DFT results

amorphous Zr26.1Y14.7O29.6N29.6
functional: r2SCAN+rVV10
remark: a learned potential made the glass
isochoric specific heat capacity from harmonic phonons at 100 K: 0.174 J g⁻¹ K⁻¹
isochoric specific heat capacity from harmonic phonons at 150 K: 0.267 J g⁻¹ K⁻¹
isochoric specific heat capacity from harmonic phonons at 200 K: 0.337 J g⁻¹ K⁻¹
isochoric specific heat capacity from harmonic phonons at 250 K: 0.387 J g⁻¹ K⁻¹
isochoric specific heat capacity from harmonic phonons at 300 K: 0.423 J g⁻¹ K⁻¹
isochoric specific heat capacity from harmonic phonons at 400 K: 0.468 J g⁻¹ K⁻¹

monoclinic PbCd3S4 (Pm, No. 6)
functional: TM
remark: doubtful: it relaxed to a cell whose proportions differ from the given one's by over 8%
atomic volume: 25.9 Å^3/atom

rhombohedral ZnNiFe4O8 (R3m, No. 160)
functional: r2SCAN+U
hull distance: 8 meV per atom
density ρ: 5.32 g/cc
observed: Zn0.5Ni0.5Fe2O4 (alloy, spinel, Fd-3m): density = 5.35 g/cm³ (ceramic, 298 K, X-ray density, X-ray diffraction)

tetragonal Ti2Co2RhIrAl2 (P-4m2, No. 115)
functional: r²SCAN
remark: metallic, and in good metals electrons carry most of the heat
B/G ratio: 1.91
compressional wave velocity: 6.22 km/s
transverse speed of sound: 3.46 km/s
average sound velocity: 3.85 km/s
Debye characteristic temperature: 483 K
minimum lattice contribution to the thermal conductivity: 1.3 W m⁻¹ K⁻¹

monoclinic Sc4SiSeS2 (P2/m, No. 10)
functional: r²SCAN
second-order elastic constant C46: 19.1 GPa

tetragonal Cd5Sn3 (P4/mmm, No. 123), fixed In5Sn3 cell
functional: PBEsol
remark: doubtful
D(E) averaged from about 0.2 eV below to about 0.2 eV above EF: 0.427 states/eV per atom

trigonal CsKSn2Sb2 (P3m1, No. 156)
functional: r2SCAN+rVV10
electron effective mass in the ab plane: 0.12 mₑ
c-axis electron effective mass: 0.19 mₑ

Ba4HfTi3O12 (I4mm), (100) surface, ending in HfTi3O8 over Ba4O4, from the bulk band edges
functional: HSE06
surface ionization potential: 7.21 eV

rhombohedral PdCu(11-20) surface (R-3m, No. 166), thickness t = 9.4 Å
functional: r2SCAN+SOC
WF: 4.58 eV

monoclinic MnFe7(PO4)8 (Pm, No. 6)
functional: r2SCAN+U
electron eff. mass (2° off the (100) normal): 6.4 mₑ
effective mass of electrons along the crystallographic b axis: 22 mₑ

2H-MoS2, molybdenum divacancy (v_Mo–v_Mo)
functional: HSE06
remark: v_Mo–v_Mo can rearrange into a lower defect; another spin is within 0.1 eV
total magnetization for charge state q = 0: 2 μ_B

orthorhombic TlAlSiO4 (Pnma, No. 62)
functional: r²SCAN
second-order elastic constant C11: 62.4 GPa
second-order elastic constant C12: 24.1 GPa
second-order elastic constant C13: 17.0 GPa
second-order elastic constant C22: 188 GPa
second-order elastic constant C23: 83.9 GPa
second-order elastic constant C33: 176 GPa

cubic InP (F-43m, No. 216), phosphorus-site gallium
functional: HSE06
total magnetization for charge state q = +4: 0 μ_B
total magnetization for charge state q = -1: 1 μ_B
total magnetization for charge state q = -2: 0 μ_B

orthorhombic AgIn2SbTe2 (Cmc21, No. 36), 300 K
functional: r2SCAN+rVV10
frequency at 50% cumulative lattice thermal conductivity for 100 nm grains: 26 cm^-1
frequency at 90% cumulative lattice thermal conductivity for 100 nm grains: 72 cm^-1

rhombohedral BaMn(BO3)2 (R-3, No. 148)
functional: r2SCAN+U
K0: 116 GPa

NiGaSi (R-3m)
functional: r²SCAN
magnetic moment per atom: 0.00 μB per atom

trigonal Bi3Te2Se (P-3m1, No. 164)
functional: r2SCAN+rVV10
closest Bi–Bi contact distance: 3.02 Å
dNN(Bi–Te): 3.05 Å
dNN(Bi–Se): 3.09 Å

rhombohedral MgPO3 (R-3, No. 148)
functional: r2SCAN+D4
lowest optical phonon frequency at Γ (imaginary shown as negative): -316.3 cm^-1
mean electronic dielectric constant ε∞: 4.750
mean long-wavelength refractive index: 2.179
optical birefringence (extraordinary minus ordinary): -0.081

monoclinic Fe2Ni3 (C2/m, No. 12)
functional: r²SCAN
density ρ: 8.62 g/cc
formation energy with respect to competing phases: 41 meV per atom
E_coh per atom: 4.73 eV per atom
total density of states (TDOS) at EF: 0.66 per eV per atom

BaHfS3 (R-3)
functional: r2SCAN+rVV10 shifted to the HSE06 gap
threshold energy for direct absorption of 1 per micrometer: 3.53 eV
calculated absorption onset energy minus bandgap: 0.06 eV
threshold energy for direct absorption of 10 per micrometer: 3.70 eV
direct contribution to the absorption coefficient at 589 nm: 0.00 per μm
limiting efficiency of a 0.5-micrometre-thick solar cell based on the direct absorption spectrum: 1.1 %

Mn2Al3Ga3 (P2/m)
functional: r²SCAN
D(E) averaged from about 0.2 eV below to about 0.2 eV above EF: 0.413 states/eV per atom
spin polarization near the Fermi level: 26.92 %
maximum site-projected spin moment: 2.555 μ_B

monoclinic CaNi2O4 (C2/c, No. 15)
functional: r2SCAN+U shifted to the HSE06 gap
calculated absorption onset energy minus bandgap: 0.24 eV
threshold energy for direct absorption of 10 per micrometer: 3.05 eV
direct contribution to the absorption coefficient at 589 nm: 0.00 per μm
limiting efficiency of a 0.5-micrometre-thick solar cell based on the direct absorption spectrum: 8.3 %

tetragonal Y2MnCoSi2 (P-4m2, No. 115)
functional: r²SCAN
avg. Im ε_inter for λ from 800 to 2500 nm: 25

Y3W3Mo2O20 (C2/c)
functional: r2SCAN+U
density ρ: 5.74 g/cc
formation energy with respect to competing phases: 62 meV per atom
total density of states (TDOS) at EF: 0.22 per eV per atom